Task: estimate the PET-OMat-S (machine-learned potential) result for Pt<sub>3</sub>PdNi<sub>4</sub> [P4mm, No. 99].
Answer: cell volume V 106.1 Å³ and number of atoms in the cell 8

Task: estimate the PET-OMAD-S (machine-learned potential) result for NaIn<sub>2</sub>LaP<sub>2</sub> [P-3m1, No. 164].
Answer: unit cell volume 132.9 Å³ and number of atoms in the cell 6

Task: estimate the DFT-PBEsol result for Sn<sub>3</sub>Pb<sub>5</sub>S<sub>2</sub>Se<sub>4</sub>Te<sub>2</sub> [I4/mmm, No. 139].
Answer: unit cell volume (Z = 2) 908.9 Å³

Q: What does DFT-PBEsol give for Y4CuAg3Sn2 [Cm]?
A: The cell volume is 445.6 Å³ and the number of atoms in the cell is 20.

Task: estimate the PET-OMAD-S (machine-learned potential) result for Zr2TaNbSi4 [P2/m].
Answer: unit cell volume 141.3 Å³ and number of formula units Z 1

Q: What does DFT (LDA) give for SnGeSb4Te2S6 [Cm]?
A: The unit cell volume is 686.9 Å³ and the number of atoms in the cell is 28.

Q: What does HSE06+D3 give for Te<sub>2</sub>SeO<sub>7</sub> [Pmn2<sub>1</sub>, No. 31]?
A: The volume of the conventional unit cell (20 atoms) is 300.0 Å³.

Q: What does r²SCAN+rVV10 give for Ba2BiN [Cmcm]?
A: The unit cell volume (Z = 4) is 486.9 Å³.

Q: What does DFT-r2SCAN give for HfRhSn [Pnma, No. 62]?
A: The conventional cell volume is 229.8 Å³ and the number of formula units Z is 4.

Q: What does DFT-r2SCAN give for ThTcAl [Pnma, No. 62]?
A: The cell volume (12 atoms) is 249.5 Å³ and the volume per atom is 20.79 Å³.

Task: estimate the DFT-PBEsol result for cubic zinc sulfide.
Answer: volume of the unit cell 153.9 Å³ and number of atoms in the cell 8

Q: What does DFT-r2SCAN give for langasite-type La<sub>3</sub>Ga<sub>5</sub>HfO<sub>14</sub>?
A: The unit cell volume (23 atoms) is 307.7 Å³ and the volume per atom is 13.38 Å³.

Task: estimate the DFT-r2SCAN result for WMo<sub>2</sub>Al<sub>8</sub> [C2/m, No. 12].
Answer: conventional cell volume 327.5 Å³ and number of formula units Z 2

Task: estimate the r²SCAN+rVV10 result for KCeCoSe3 [Cmcm].
Answer: unit cell volume 657.8 Å³ and number of atoms in the cell 24

Task: estimate the DFT-PBEsol result for CrAu5 [C2/m] (remark: not the ground state).
Answer: volume of the conventional unit cell (Z = 2) 199.8 Å³

Q: What does HSE06+D3 give for BiCdO<sub>2</sub>Br [Amm2, No. 38]?
A: The unit cell volume is 193.4 Å³ and the number of formula units Z is 2.

Q: What does SevenNet-0 (machine-learned potential) give for VMo<sub>2</sub> [P-3m1, No. 164]?
A: The conventional cell volume is 45.31 Å³ and the number of formula units Z is 1.

Task: estimate the r²SCAN+U+rVV10 result for cubic yttrium oxide.
Answer: unit cell volume (80 atoms) 1186 Å³

Task: estimate the DFT-r2SCAN result for Pt<sub>2</sub>CuAl<sub>3</sub> [P-3m1, No. 164].
Answer: unit cell volume (Z = 1) 83.64 Å³ and volume per atom 13.94 Å³

Task: estimate the DFT-r2SCAN result for Y2Sc2Se3S [Pm].
Answer: cell volume V 172.5 Å³ and number of atoms in the cell 8

Q: What does DFT-r2SCAN give for Hf4O [Pm-3m]?
A: The volume of the conventional unit cell (5 atoms) is 90.66 Å³.

Task: estimate the DFT-PBEsol result for SbNO [Cc].
Answer: volume of the unit cell (Z = 4) 241.1 Å³ and volume per atom 20.09 Å³

Task: estimate the DFT-r2SCAN result for Cu<sub>2</sub>RhO<sub>2</sub>F [Cmcm, No. 63].
Answer: unit cell volume (24 atoms) 305.8 Å³

Q: What does DFT-HSE06 give for AlSi<sub>2</sub>S [R-3m, No. 166]?
A: The conventional cell volume (hexagonal axes, Z = 6) is 536.9 Å³.